Compound; Space group; System; Functional; Remark; Result
HfSiO4; I41/amd; F on O's site next to La on Hf's site; HSE06; -; "net spin moment (charge +1) 1 μB; net spin moment (charge 0) 0 μB"
zinc-blende SiGe; -; pair made of a substitutional Sn impurity at the Ge site and a substitutional P impurity at the Si site, chemically ordered alloy; HSE06; P_Si–Sn_Ge(+1) can rearrange into a lower defect; net spin moment (charge +1) 0 μB
zinc-blende gallium(III) arsenide; -; pair made of a substitutional Zn impurity at the Ga site and a substitutional C impurity at the As site; HSE06; -; net spin moment (charge -2) 0 μB
zircon-type ZrSiO₄; -; vacant O site; HSE06; -; "net spin moment (charge +2) 0 μB; net spin moment (charge 0) 0 μB; net spin moment (charge -1) 1 μB"
beta-Ga2O3; C2/m; C on O's site next to interstitial Li; HSE06; the host may rearrange around C_O–Li_i(+3); net spin moment (charge +3) 0 μB
4H-SiC; P63mc; Al on Si's site next to Ge on Si's site; HSE06; -; "net spin moment (charge 0) 1 μB; net spin moment (charge -1) 0 μB"
2H-MoS2; P63/mmc; W on Mo's site; HSE06; -; net spin moment (charge 0) 0 μB
monoclinic zirconium oxide; -; interstitial F atom; HSE06; F_i can rearrange into a lower defect; net spin moment (charge -1) 0 μB
beta-Si3N4; P63/m; vacancy of Si next to interstitial O; HSE06; "v_Si–O_i(-4) may not be converged; v_Si–O_i can rearrange into a lower defect"; net spin moment (charge -4) 0 μB
rutile SnO2; P42/mnm; Ga on Sn's site next to Zn on Sn's site; HSE06; the host may rearrange around Ga_Sn–Zn_Sn(0); net spin moment (charge 0) 1 μB
α-quartz silicon dioxide; -; pair made of an interstitial Na atom and a substitutional Ga impurity at the Si site; HSE06; -; "net spin moment (charge +1) 1 μB; net spin moment (charge 0) 0 μB"